Simulation summary

Crystal	Symmetry	Case	Functional	Resistivity anisotropy ρ_max/ρ_min
YbZrSb	P4/nmm	spin-orbit: if heavy	the Boltzmann equation for a metal (on r2SCAN's electron-phonon coupling, with PBEsol's spin-orbit correction)	4.02